With DFT (r2SCAN), we obtain for Sc3MgNi8 (R3m) a volume of the conventional unit cell (hexagonal axes) of 475.6 Å³ and a number of atoms in the cell of 36. Calculations on BAlP2 (R3m) with DFT (PBEsol) yield a volume of the conventional unit cell (hexagonal axes, 12 atoms) of 190.4 Å³. With r²SCAN+SOC, we obtain for LaGaAl3 (I4mm) a volume of the conventional unit cell of 206.8 Å³ and a number of atoms in the cell of 10. Calculations on tetragonal Cs₂Mg₂AsSb (#99) with DFT (r2SCAN) yield a volume of the conventional unit cell of 202.9 Å³ and a number of formula units Z of 1.